HfTiNbAu [P4mm, tetragonal] / r2SCAN / number of electrons in occupied 5d states per Au atom 9.5 / Au 5d-band center vs. E_F (occupied states) -5.45 eV
Hf4NbWSe6Te6 [P1] / HSE06 / mean density of states in a window of roughly ±0.4 eV centred on E_F 0.245 states/eV per atom
cubic scandium oxide [Ia-3, cubic] / r2SCAN / mean on-site interatomic force constant (IFC) for Sc 262 N/m / mean on-site interatomic force constant (IFC) for O 196 N/m
Ca5GaCl5 [C2/m] / r2SCAN+rVV10 shifted to the HSE06 gap / refractive index at 589 nm nearly parallel to a* 2.41 / n_b(589 nm) 2.60 / principal refractive index at 589 nm (axis inclined 8° to c) 2.71
Co3Ni2 [R-3m] / r2SCAN / absorption cross section per particle volume (C_abs/V) for a small sphere immersed in water, 400 to 700 nm 13 μm²/μm³ / absorption cross section per particle volume (C_abs/V) for a small sphere immersed in water, 700 to 1350 nm 3.4 μm²/μm³
Y2H2FBr3 [P3m1] / MVS / calculated lowest direct bandgap 4.336 eV
Rb2UTe3 [C2/m] / r2SCAN+rVV10 / magnetic moment 0.0 Bohr magnetons per atom
BaC2O2N2 [R-3c] / r2SCAN / stiffness matrix element C11 125 GPa / stiffness matrix element C12 57.9 GPa / stiffness matrix element C13 28.9 GPa / stiffness matrix element C33 45.4 GPa / stiffness matrix element C44 2.5 GPa / stiffness matrix element C14 0.5 GPa
Ti3Ni4Bi2Sb2 [I-42m, tetragonal] / r2SCAN / VB1–VB2 splitting 0.22 eV
Sc2Rh5Ga [Pbam] / r2SCAN / Ga quadrupolar coupling constant C_Q (absolute value) 15.9 MHz / highest zero-field quadrupole resonance frequency of the Ga nuclei 9.18 MHz
In4Sn3O12 [P1, triclinic] / r2SCAN / B/G ratio 2.71 / longitudinal wave speed c_L 6.11 km/s / transverse acoustic velocity 3.04 km/s / mean acoustic wave velocity 3.41 km/s / characteristic Debye temperature Θ 442 K / amorphous limit of the lattice thermal conductivity 1.3 W m⁻¹ K⁻¹
SrAu2Bi4 [Cmmm] / r2SCAN+rVV10 / interband imaginary permittivity ε″ at 0.5 eV 105 / interband imaginary permittivity ε″ at 0.75 eV 59 / interband imaginary permittivity ε″ at 1 eV 45 / interband imaginary permittivity ε″ at 1.25 eV 38 / interband imaginary permittivity ε″ at 1.5 eV 25 / interband imaginary permittivity ε″ at 2 eV 12